DFT results

[HSE06 + spin-orbit coupling] Ga2TeS4 [I4/m, tetragonal], electrons as charge carriers: highest power factor over relaxation time (300 K) = 18 ×10¹⁰ W/(m K² s), highest power factor over relaxation time (600 K) = 39 ×10¹⁰ W/(m K² s), highest power factor over relaxation time (900 K) = 49 ×10¹⁰ W/(m K² s)
[r2SCAN] La4ZnGeO [Cmcm, orthorhombic]: electrons per atom (filled shells, La 5d) = 2.1, band centre from the Fermi level (filled shells, La 5d) = -1.76 eV, electrons per atom (filled shells, La 4f) = 0.2, band centre from the Fermi level (filled shells, La 4f) = -2.00 eV, electrons per atom (filled shells, Zn 3d) = 9.9, band centre from the Fermi level (filled shells, Zn 3d) = -7.06 eV
[r2SCAN+rVV10] La4As3Te [Pmmm]: nearest neighbours (La–As) = 3.01 Å, nearest neighbours (La–Te) = 3.12 Å
[r2SCAN+rVV10] Tl6Br3ClF2 [C2/m, monoclinic]: computed least direct gap = 2.21 eV, computed band gap with spin-orbit coupling = 1.79 eV
[HSE06] RhAs4 [P21/c, monoclinic]: computed band gap = 0.00 eV
[r2SCAN] Fe2RhAl3 [P4/mmm]: computed band gap = 0.00 eV
[r2SCAN + spin-orbit coupling] Cs3Bi [Fm-3m, cubic], electrons as charge carriers (remark: The undoped crystal's own electrons and holes change the coefficient by 10 μV/K or more up to 10¹⁸ per cm³ at 900 K, and the second set's often at heavier doping and lower temperature too. Those values hang on the gap, and on giving electrons and holes the same relaxation time. r2SCAN usually makes a gap too narrow. HSE06 gives these bands a gap of 0.54 eV): Seebeck coefficient at 300 K (doping 1e+18 per cm³) = -261 μV/K, Seebeck coefficient at 300 K (doping 1e+19 per cm³) = -99 μV/K, Seebeck coefficient at 300 K (doping 1e+20 per cm³) = -39 μV/K
[r2SCAN+rVV10] CaY2Se4 [Imma]: field gradient Vzz (Ca) = -1.25 ×10²¹ V/m², field gradient's asymmetry (Ca) = 0.07, quadrupole coupling size (Ca) = 1.23 MHz, highest NQR line (Ca) = 0.264 MHz
[r2SCAN+rVV10] Cs2TlBaBr5 [Cmc21]: field gradient Vzz (Tl) = -12.6 ×10²¹ V/m², field gradient's asymmetry (Tl) = 0.95, field gradient Vzz (Ba) = 5.68 ×10²¹ V/m², field gradient's asymmetry (Ba) = 0.49, quadrupole coupling size (Ba) = 32.4 MHz, highest NQR line (Ba) = 16.8 MHz
[r2SCAN] hexagonal Al4SiC4: shear modulus (Hill average) = 136.7 GPa, Young's modulus (Hill average) = 327.6 GPa, elastic constant C11 = 384.7 GPa, elastic constant C12 = 120.7 GPa, elastic constant C13 = 52.78 GPa
[r2SCAN+rVV10] K2NaI3 [Immm, orthorhombic]: mean electron effective mass = 0.33 electron masses
[PBEsol] Si2O3 [P21/c, monoclinic]: lowest optical phonon at the zone centre (negative if imaginary) = -114.1 cm⁻¹
[CHGNet 0.3.0 (machine-learned potential)] Ag2InSbSe4 [I-4m2, tetragonal]: volume = 23.8 Å³ per atom
[HSE06 + spin-orbit coupling] SrSeO4 [P21/c, monoclinic], electrons as charge carriers: highest power factor over relaxation time (300 K) = 2.9 ×10¹⁰ W/(m K² s), highest power factor over relaxation time (600 K) = 8.0 ×10¹⁰ W/(m K² s), highest power factor over relaxation time (900 K) = 14 ×10¹⁰ W/(m K² s)
[a hydrogen-like model (on r2SCAN+rVV10's band mass)] Cd3TeS2 [Fdd2], interstitial Cd (remark: a hydrogen-like estimate): defect's deepest level by DD-RSH-CAM, from the nearer band edge = 0.08 eV
[r2SCAN] Ba2FeScAsO3 [P4/nmm]: elastic constant (C11) = 156 GPa, elastic constant (C12) = 66.3 GPa, elastic constant (C13) = 53.4 GPa, elastic constant (C33) = 112 GPa, elastic constant (C44) = 47.0 GPa, elastic constant (C66) = 68.4 GPa
[r2SCAN+U] Mn2TiTcO6 [Pc, monoclinic]: density = 5.35 g/cm³, energy above competing phases = 33 meV/atom
[PBEsol] RuAl12 [Im-3, cubic], (001) face, d_slab = 7.5 Å: surface energy = 1.23 J/m²
[r2SCAN] SrPd6Ag6 [Immm]: interband ε2 (3 eV) = 9.7, interband ε2 (5 eV) = 4.5
[HSE06 + spin-orbit coupling] tetragonal perovskite BaTiO3, hole transport: Seebeck coefficient at 300 K (doping 1e+18 per cm³) = 637 μV/K, Seebeck coefficient at 300 K (doping 1e+19 per cm³) = 439 μV/K, Seebeck coefficient at 300 K (doping 1e+20 per cm³) = 246 μV/K, Seebeck coefficient at 300 K (doping 1e+21 per cm³) = 74 μV/K
[r2SCAN+rVV10] Ni3IrGe4 [Pm, monoclinic], (210) face, non-spin-polarized: surface energy = 1.83 J/m²
[SevenNet-l3i5 (machine-learned potential)] Ca2TiO3F2 [P4/nmm, tetragonal]: volume = 13.1 Å³ per atom
[r2SCAN+SOC] LiMoOsAl [F-43m, cubic]: formation energy = -0.34 eV per atom
[PBEsol] SnGe3 [R-3], (10-10) surface, 9.0 Å film: work function = 4.41 eV
[r2SCAN+rVV10] InAlBi2 [I-42d], (001) surface, ending in 2 Bi over InAl: work function = 4.67 eV
[r2SCAN+rVV10] 2L-ZnC4H2O4(H2O)2: work of separation = 0.613 J/m², shear stiffness = 52.9 GPa/nm, gap between the layers' outermost nuclei = 0.702 Å
[HSEsol] ordered In0.5Ga0.5F3 [Fm-3m, cubic]: computed band gap = 6.69 eV
[HSE06] Ca2Al3Si3O13 [P21/m, monoclinic]: sizes of the largest moments within atomic spheres (O) = 0.70 μB
[r2SCAN] La2FeIr4Ge3 [P-4m2, tetragonal]: sizes of spin moments (with spin-orbit coupling, Fe) = 3.04 μB
[r2SCAN] MgTiZnIn [Pmmm, orthorhombic]: electrons per atom (filled shells, Ti 3d) = 3.2, band centre from the Fermi level (filled shells, Ti 3d) = -1.15 eV, electrons per atom (filled shells, Zn 3d) = 10, band centre from the Fermi level (filled shells, Zn 3d) = -7.29 eV, electrons per atom (filled shells, In 5s) = 1.4, band centre from the Fermi level (filled shells, In 5s) = -6.04 eV
[r2SCAN+rVV10 shifted to the HSE06 gap] Ba3Sb2 [P-3m1]: refractive index at 589 nm (across c) = 3.29, refractive index at 589 nm (along c) = 3.18
[r2SCAN+rVV10] Pd(111) deposited on NiSi2(111): spacing = 1.76 Å